Within EAM (force field), ZrW2Mo in P2/m is found to have a unit cell volume (Z = 1) of 68.03 Å³.